Computed values

ScFeSi2 in Cmce by DFT-r2SCAN -> mass density 4.63 g/cm³, energy above the convex hull of competing phases 32 meV/atom, E_coh per atom 5.08 eV per atom, N(EF) 0.40 per eV per atom [lab value: density = 4.52 g/cm³ (X-ray density, X-ray diffraction)]
rhombohedral Zr₂BS in R3̄m, rhombohedral, spin-orbit: if heavy by r2SCAN with the coupling to phonons -> Sommerfeld coefficient γ (r2SCAN, SOC-corrected where applicable) 3.96 mJ/(mol K²)
Bi4Fe2O9 in Pc by r2SCAN+U -> average volume per atom 14.8 Å³/atom
orthorhombic Cu₂IrY₆ in Immm, orthorhombic by DFT-r2SCAN -> electron occupation of the 4d subshell per yttrium atom 2.1, occupied Y 4d band center relative to the Fermi level -1.57 eV, electron occupation of the 5d subshell per iridium atom 8.1, occupied Ir 5d band center relative to the Fermi level -2.52 eV, electron occupation of the 3d subshell per copper atom 9.7, occupied Cu 3d band center relative to the Fermi level -3.40 eV
tetragonal Al₂CoTa in P4/mmm, tetragonal by DFT-r2SCAN (remark: metallic, and in good metals electrons carry most of the heat) -> B/G 1.55, speed of sound (longitudinal) 6.00 km s⁻¹, sound velocity vT (shear mode) 3.53 km s⁻¹, average sound velocity 3.91 km s⁻¹, Debye temperature θD 485 K, minimum lattice thermal conductivity 1.3 W/mK
glaserite-type V₂HoK₃O₈ by r2SCAN shifted to the HSE06 gap -> long-wavelength index of refraction 1.82, electronic dielectric constant 3.33, refractive index at 589 nm 1.86, birefringence Δn at long wavelengths 0.072, birefringence Δn at 589 nm 0.076, Abbe number 29
tetragonal Ir₂LaGeSi in I4mm, tetragonal by PBEsol with spin–orbit coupling -> ħΩ_p 3.8 eV, Fermi velocity vF (rms) 0.51 ×10⁶ m/s, ω_log 17 meV, coupling-weighted RMS phonon energy 22 meV, product λ⟨ω²⟩ of electron-phonon coupling strength and mean-square phonon energy 140 meV², phonon energy ħω where cumulative λ(ω) reaches λ/2 15 meV
orthorhombic In₂AgSbTe₂ in Cmc2₁, orthorhombic, interstitial H, in the growth limit that most favours this defect by r2SCAN+rVV10 with HSE06 band edges (remark: further charges may be stable) -> ΔEf(q = +1) with the Fermi energy at the VBM 0.97 eV, ΔEf(q = -1) with the Fermi energy at the VBM 1.87 eV
tetragonal CeOCl in P4/nmm, tetragonal by r2SCAN+U -> μ_0M_s 0.20 T
monoclinic VFe₃S₄ in Cc, monoclinic by r2SCAN+rVV10 -> mass density 4.84 g/cm³, energy above the convex hull of competing phases 39 meV/atom, E_coh per atom 4.70 eV per atom
In2GeSe in I-42d by r2SCAN+rVV10 -> average volume per atom 29.2 Å³/atom
orthorhombic In₂SrTe₂Se₂ in Cccm, orthorhombic by r2SCAN+rVV10 -> electron occupation of the 5s subshell per indium atom 1.1, centroid of the occupied In 5s PDOS (E_VBM = 0) -5.55 eV, electron occupation of the 5p subshell per indium atom 1.7, electron occupation of the 5s subshell per tellurium atom 1.7, centroid of the occupied Te 5s PDOS (E_VBM = 0) -10.34 eV, electron occupation of the 5p subshell per tellurium atom 4.6
LiBa2GaS4 in P21/m by r2SCAN+rVV10 -> mass density 4.03 g/cm³, energy above the convex hull of competing phases -8 meV/atom, E_coh per atom 4.53 eV per atom
tetragonal U₃Rb₄Se₁₀ in I4/mmm, tetragonal by r2SCAN+rVV10 -> average volume per atom 33.6 Å³/atom
monoclinic AlK₂RbF₆ in P2₁/c, monoclinic by r2SCAN shifted to the HSE06 gap -> long-wavelength index of refraction 1.39, electronic dielectric constant 1.93, refractive index at 589 nm 1.39, birefringence Δn at long wavelengths 0.002, birefringence Δn at 589 nm 0.002, Abbe number 120
monoclinic OsZnYb₂O₆ in C2/m, monoclinic by DFT-r2SCAN -> average volume per atom 11.7 Å³/atom
orthorhombic IrOsRuRe in Amm2, orthorhombic by DFT-r2SCAN -> bulk modulus B0 395 GPa
orthorhombic NiZr₃O in Cmcm, orthorhombic, (0 1 0)-oriented surface, Zr termination above 2 Zr by DFT-r2SCAN -> work function φ 3.98 eV
Sr4Ta6O19 in I23, (100) surface by r2SCAN+rVV10 (remark: about 0.6 eV less on a face of like energy) -> surface semilocal EA 4.43 eV, surface ionization potential (semilocal DFT) 7.26 eV
hexagonal GaTe in P6₃/mmc, hexagonal, [112̄0]–[11̄00] shear strain: +1.8% by rVV10 -> lowest ω_opt(Γ) (< 0 if imaginary) 16.57 cm-1
Y4HfP5 in I4/mmm by DFT-r2SCAN -> DOS at EF with SOC 0.18 per eV per atom, cohesive energy per atom with spin-orbit coupling (SOC) 5.68 eV per atom
hexagonal Ga₂Mo₂C in P6₃/mmc, hexagonal by DFT-r2SCAN -> G 94 GPa, modulus of elasticity in tension 237 GPa
HfZr2B6 in P6/mmm by DFT-PBEsol -> density of electronic states g(E) within roughly 0.2 eV on either side of the Fermi level 0.098 states/eV per atom, Hill-averaged shear modulus GH 249.0 GPa, modulus of elasticity (Hill average) 563.0 GPa, second-order elastic constant C11 601.0 GPa, second-order elastic constant C12 60.38 GPa, second-order elastic constant C13 127.5 GPa
orthorhombic FeMgLa₄ in Immm, orthorhombic by DFT-r2SCAN -> PDOS(EF) of lanthanum 5d orbitals per eV per atom of La 1.05, PDOS(EF) of lanthanum 4f orbitals per eV per atom of La 0.10, PDOS(EF) of iron 3d orbitals per eV per atom of Fe 0.66